DFT results

- Re2S6SeTa2Te in Cm: TM (remark: doubtful: it includes the strain energy of another functional's geometry) formation energy -0.74 eV/atom